Calculated properties

DFT (PBE) run on ordered InGa0.5Al0.5O3 [R3], cadmium incorporated on the aluminum sublattice, 1 of 4 replaced finished: computed widest gap in the density of states around EF = 1.497 eV, computed highest occupied to lowest unoccupied eigenvalue gap = 0.000 eV
r²SCAN with the coupling to phonons run on Re2OsSi2 [I4/mmm] finished: Sommerfeld constant γ from r2SCAN = 4.89 mJ/(mol K²)
PET-MAD-S 1.6 (machine-learned potential) run on Sr2AsBr [R-3m] finished: volume per atom = 33.0 Å3/atom
HSE06 hybrid DFT run on LiHS [Ama2] finished: computed Eg^dir = 4.57 eV